We ran DFT (r2SCAN) on Na2HoSbS4 (P2/m) and found that its unit cell volume (Z = 1) is 180.7 Å³ and its volume per atom is 22.59 Å³.